Compound & Space group & Case & Method & Result \\
\hline
W$_{3}$MoTe$_{2}$Se$_{6}$ & P$\bar{6}$m2 & at 300 K & r²SCAN+rVV10 & median group velocity v$_{g}$ of the heat carriers in the most thermally resistive direction 1.3 km s⁻¹; median lifetime of heat-carrying phonons along the direction of lowest thermal conductivity 140 ps \\
MgPt$_{3}$(SO$_{4}$)$_{6}$ & R3 & at 300 K & r2SCAN & median group velocity of heat-carrying phonons 2.6 km s⁻¹ \\
Ba3Si2B6O16 & P-1 & at 300 K & r2SCAN & median group velocity v$_{g}$ of the heat carriers in the most thermally resistive direction 2.0 km s⁻¹; median lifetime of heat-carrying phonons along the direction of lowest thermal conductivity 11 ps \\
SnO(SeO$_{3}$) & Ima2 & at 300 K & r2SCAN & median group velocity v$_{g}$ of the heat carriers in the most thermally resistive direction 1.6 km s⁻¹ \\
ZnMn$_{3}$O$_{7}$ & R$\bar{3}$ & at 600 K & r²SCAN+U & median group velocity v$_{g}$ of the heat carriers in the most thermally resistive direction 3.0 km s⁻¹; median lifetime of heat-carrying phonons along the direction of lowest thermal conductivity 32 ps \\
SmBi$_{2}$O$_{4}$Br & P4/mmm & at 600 K & r2SCAN & median group velocity v$_{g}$ of the heat carriers in the direction of maximum thermal conductivity 1.9 km s⁻¹; τ$_{median}$ of heat carriers along the axis of largest κ 7.0 ps \\
forsterite (magnesium orthosilicate) & - & at 600 K & r2SCAN & median group velocity v$_{g}$ of the heat carriers in the direction of maximum thermal conductivity 3.7 km s⁻¹; τ$_{median}$ of heat carriers along the axis of largest κ 2.1 ps \\
MnF4 & I41/a & at 300 K & r²SCAN+U & median group velocity v$_{g}$ of the heat carriers in the direction of maximum thermal conductivity 2.0 km s⁻¹; τ$_{median}$ of heat carriers along the axis of largest κ 8.6 ps \\
Cs$_{2}$MnSnTe$_{4}$ & Fddd & at 300 K & r²SCAN+rVV10 & median group velocity v$_{g}$ of the heat carriers in the direction of maximum thermal conductivity 1.0 km s⁻¹; τ$_{median}$ of heat carriers along the axis of largest κ 4.4 ps \\
Ca$_{2}$BrClF$_{2}$ & P4mm & at 300 K & r²SCAN+rVV10 & median group velocity v$_{g}$ of the heat carriers in the direction of maximum thermal conductivity 2.0 km s⁻¹; τ$_{median}$ of heat carriers along the axis of largest κ 3.3 ps \\
hafnium carbodiimide & Pbcn & at 300 K & r2SCAN & median group velocity of heat-carrying phonons 2.2 km s⁻¹ \\
BaSiP2 & C2/c & at 300 K & r²SCAN+rVV10 & median group velocity v$_{g}$ of the heat carriers in the direction of maximum thermal conductivity 1.7 km s⁻¹; τ$_{median}$ of heat carriers along the axis of largest κ 3.6 ps \\